| Compound | Symmetry | Theory | Remark | Result |
|---|---|---|---|---|
| Co₂CuGe₂ | Pmma, orthorhombic | DFT (LDA) | - | magnetic moment 0.01 μB per formula unit |
| TaTi₅Zn₄ | P4/mmm, tetragonal | DFT-r2SCAN | - | magnetic moment 0.00 μB per formula unit |
| Pd₂Ta₅V | P4̄m2, tetragonal | rMS-RPBEl | another spin order may be lower | total spin moment 0.87 μB/formula unit |
| NpO₅Rb₄ | I4, tetragonal | DFT-r2SCAN | - | magnetic moment 0.00 μB per formula unit |
| Cr₃Lu₂O₁₂ | Fddd, orthorhombic | r2SCANh | - | net magnetic moment 0.00 μB per formula unit |
| orthorhombic SiSr₂ | - | r2SCAN+rVV10 | - | total magnetic moment per formula unit 0.00 μB |
| AgPTe2 | R-3m | r2SCAN+rVV10 | - | net magnetic moment 0.00 μB/formula unit |
| Cu₂MoTe₄ | I4̄2m, tetragonal | rev-vdW-DF2 | - | total magnetic moment per formula unit 0.00 μB |
| Lu3Ir2Ge3 | Cmcm | DFT-PBE | - | total magnetic moment per formula unit 0.00 μB |
| AgCl₅K₄ | I4, tetragonal | r2SCAN+rVV10 | - | net moment per formula unit 0.00 μB |
| Mn₂P | P6̄2m, hexagonal | DFT-PBEsol | - | magnetic moment 3.38 μB/formula unit |
| FeMnNi₂ | F4̄3m, cubic | DFT-PBEsol | not the ground state | magnetic moment 6.84 μB/formula unit |
| HfTeS | P3m1 | r2SCAN+rVV10 | - | total magnetic moment 0.00 μB/formula unit |
| FeHf₂N | P6₃/mmc, hexagonal | DFT-r2SCAN | another spin order may be lower | total magnetic moment 1.15 μB/formula unit |
| Ag₂CuO₄P | P1, triclinic | r2SCAN+rVV10 | - | net moment 0.00 μB/formula unit |
| CrInPt₆ | P4/mmm, tetragonal | DFT-r2SCAN | - | total magnetic moment 2.85 μB/formula unit |
| CsAgTe2 | P4/nmm | DFT-r2SCAN | - | total magnetic moment per formula unit 0.00 μB |
| AgCs₂F₄ | Cmce, orthorhombic | RPBE | - | magnetic moment per formula unit 1.00 μB |
| CaGa₂Ir₂ | P4/nmm, tetragonal | DFT-r2SCAN | - | magnetic moment 0.00 μB/formula unit |
| MoO2 | Fm-3m | r2SCAN+D3(BJ) | - | total magnetic moment per formula unit 2.00 μB |
| MnNi₂ | I4/mmm, tetragonal | DFT-PBEsol | not the ground state; doubtful | total magnetic moment 0.79 μB/formula unit |
| HfMoTc₂ | Fm3̄m, cubic | r2SCAN+rVV10 | - | magnetic moment per formula unit 0.00 μB |
| MnSe₂V | P4̄m2, tetragonal | rVV10 | - | magnetic moment per formula unit 0.00 μB |
| Sc4InN5 | P4/nmm | DFT-r2SCAN | - | total magnetic moment per formula unit 0.00 μB |